crystal	space group	method	remark	energy of mixing from BaHfAs2 and BaHfP2 in the R-3m structure [meV/atom]
Hf3Ba3AsP5	No. 8	LDA	doubtful: it includes the strain energy of another functional's geometry	1.258